First-principles data

[PBE] NbRuSi2 (I-4m2): calculated energy band gap = 0.0 eV